silicon(IV) oxide (Pna21) by PBE+D3(BJ) => unit cell volume (Z = 4) 172.9 Å³, volume per atom 14.41 Å³
MnFeNi6 (P4/mmm) by MACE-MPA-0 (machine-learned potential) => volume of the unit cell 180.8 Å³, number of atoms in the cell 16
Mg1 Pb2 Se2 Te1 (Immm) by DFT (r2SCAN) => conventional cell volume (Z = 2) 338.8 Å³
Al8 As7 Bi1 S8 Zn8 (Cm) by r2SCANh => volume of the conventional unit cell 2781 Å³, number of formula units Z 4, volume per atom 21.73 Å³
Au1 Cd1 Li1 Sn1 (F-43m) by DFT (r2SCAN) => unit cell volume 307.2 Å³, number of formula units Z 4
ZnWSe4 (Pnc2) by DFT (PBEsol) => volume of the unit cell (12 atoms) 250.9 Å³
Ca1 Ga6 (P4/mmm) by optPBE-vdW => unit cell volume 147.2 Å³, number of formula units Z 1
Pr1 Pt5 (P6/mmm) by DFT (r2SCAN) => volume of the conventional unit cell (Z = 1) 111.2 Å³
F9 Ni2 Rb3 (P63/mmc) by PBE+U => cell volume 468.4 Å³, number of atoms in the cell 28, volume per atom 16.73 Å³
Al1 As3 Ga3 P1 (Pmm2) by r2SCAN+SOC => unit cell volume 177.2 Å³, number of formula units Z 1
Ag1 Bi1 Sn1 (I4mm) by rVV10 => unit-cell volume (6 atoms) 159.1 Å³
K1 Li1 S2 Zn1 (I-4m2) by DFT (r2SCAN) => unit cell volume (10 atoms) 205.1 Å³
C2 Cr1 Cs1 O6 (R-3) by r2SCAN+U => volume of the conventional unit cell (hexagonal axes) 413.1 Å³, number of formula units Z 3
Be2 F1 N1 (I-42d) by DFT (r2SCAN) => volume of the conventional unit cell 127.4 Å³, number of atoms in the cell 16, volume per atom 7.960 Å³
HfMnZn (Ama2) by DFT (PBEsol) (remark: doubtful) => cell volume V 346.3 Å³, number of atoms in the cell 24
BAl3N2As2 (P3m1) by DFT (PBEsol) => unit cell volume (Z = 1) 113.8 Å³
Ag1 Cu4 O8 Zn1 (C2/m) by DFT (r2SCAN) => volume of the unit cell 315.3 Å³, number of atoms in the cell 28
Ba1 In5 Ir2 (Immm) by DFT (r2SCAN) => conventional cell volume (Z = 2) 390.2 Å³
Ni6MoSi6 (P6/mmm) by r2SCAN+rVV10 => unit cell volume (13 atoms) 149.5 Å³
ZrCl4 (P2/c) by rev-vdW-DF2 => cell volume V 271.4 Å³, number of formula units Z 2, volume per atom 27.14 Å³
Rh1 Zr3 (Pm-3n) by DFT (PBEsol) => unit cell volume 154.0 Å³, number of formula units Z 2
Ca2 O1 (R-3m) by PBE+D3 => volume of the unit cell (hexagonal axes) 193.3 Å³, number of atoms in the cell 9
Al2 B1 P3 (I-4m2) by DFT (PBEsol) => volume of the conventional unit cell 207.6 Å³, number of formula units Z 2
B3 In1 N3 P1 (R3m) by GFN1-xTB (tight binding) => cell volume V (hexagonal axes) 241.5 Å³, number of atoms in the cell 24, volume per atom 10.06 Å³
CH4N2Se (P4/nmm) by rev-vdW-DF2 => cell volume V (16 atoms) 191.7 Å³
Si1 Sn3 Zr5 (P63/mcm) by DFT (r2SCAN) => cell volume 383.0 Å³, number of formula units Z 2, volume per atom 21.28 Å³
ZnC2PH6F (P21/c) by r2SCAN+rVV10 => unit cell volume (Z = 4) 456.7 Å³, volume per atom 10.38 Å³
C1 Hf1 N2 Zr2 (I4mm) by SevenNet-l3i5 (machine-learned potential) => unit cell volume 148.5 Å³, number of formula units Z 2
RuCuZn2 (P42/mmc) by DFT (r2SCAN) => cell volume (16 atoms) 208.7 Å³
NaAgMoBr6 (P-31c) by r2SCAN+U+rVV10 => cell volume V (18 atoms) 499.3 Å³, volume per atom 27.74 Å³
Fe2TiO4 (Imma) by r2SCAN+rVV10 => cell volume 300.4 Å³, number of formula units Z 4
hcp elemental gadolinium by PET-OMat-S (machine-learned potential) => cell volume V 65.37 Å³, number of atoms in the cell 2, volume per atom 32.69 Å³